Computed values

Compound	Symmetry	Functional	Result
LaYPtCu	Amm2	HSEsol	unit cell volume (8 atoms) 184.2 Å³
Ta2W3Ti2 intermetallic	R-3m, no. 166	r²SCAN	unit cell volume (hexagonal axes) 346.7 Å³; number of atoms in the cell 21; volume per atom 16.51 Å³
Ni3AuIn2 intermetallic	P-3m1, no. 164	MACE-MPA-0 (machine-learned potential)	unit-cell volume (6 atoms) 90.33 Å³
Ti6V6Mn2Cu	Fmmm	GGA-PBEsol	volume of the conventional unit cell 820.5 Å³; number of formula units Z 4
niobium tin selenide NbSn2Se6	C2/m, no. 12	PBE+D3(BJ)	cell volume (Z = 2) 439.6 Å³
tin diselenide	Pbcn, no. 60	HSE06	cell volume 314.5 Å³; number of atoms in the cell 12; volume per atom 26.21 Å³
ScNbPd6	P4/mmm	r²SCAN	unit cell volume (Z = 1) 124.0 Å³
Nb3In intermetallic	P4/mmm, no. 123	r²SCAN	cell volume V 75.42 Å³; number of formula units Z 1
calcium zirconium oxide Ca2ZrO4	I4/mmm, no. 139	rigid-ion Morse (force field)	cell volume V (Z = 2) 204.7 Å³
SnPbGe4Si10	Amm2, no. 38	r²SCAN	volume of the conventional unit cell 720.3 Å³; number of formula units Z 2
Cd3NiO4	I4mm	rVV10	cell volume V (16 atoms) 206.7 Å³
WCrMnGa intermetallic	F-43m, no. 216	r²SCAN	unit cell volume (16 atoms) 209.0 Å³
chromium carbide Cr23C6	Fm-3m, no. 225	rVV10	volume of the conventional unit cell 1191 Å³; number of formula units Z 4; volume per atom 10.27 Å³
Ti5Pt3 intermetallic	P-4m2, no. 115	EAM (force field)	conventional cell volume (8 atoms) 134.1 Å³
Y-124 (Y124)	-	r2SCAN+rVV10	volume of the unit cell (Z = 2) 397.5 Å³
SrAg2GaZn intermetallic	Imm2, no. 44	r²SCAN	cell volume 219.1 Å³; number of atoms in the cell 10; volume per atom 21.91 Å³
CaC2N2S2	C2/c	PBEsol+D3(BJ)	unit cell volume 448.4 Å³; number of formula units Z 4
Cs2PtBi2 intermetallic	Cmcm, no. 63	GGA-PBEsol	cell volume V 792.5 Å³; number of formula units Z 4
CuSi2P3	Imm2, no. 44	GGA-PBEsol	unit-cell volume (Z = 2) 212.5 Å³
GaP3N6	Pna2_1, no. 33	r2SCAN+rVV10	cell volume (40 atoms) 440.0 Å³; volume per atom 11.00 Å³
NbGaAl4 intermetallic	P6_322, no. 182	r²SCAN	unit-cell volume (12 atoms) 193.1 Å³
Sn3VSe3Te5	P3m1, no. 156	rev-vdW-DF2	volume of the unit cell 330.3 Å³; number of formula units Z 1
niobium zirconium oxide NbZr3O8	P-4m2, no. 115	SevenNet-0 (machine-learned potential)	unit cell volume (Z = 1) 139.1 Å³; volume per atom 11.59 Å³
tantalum nickel arsenide TaNi2As2	P-3m1, no. 164	r2SCAN+rVV10	volume of the unit cell 74.70 Å³; number of atoms in the cell 5; volume per atom 14.94 Å³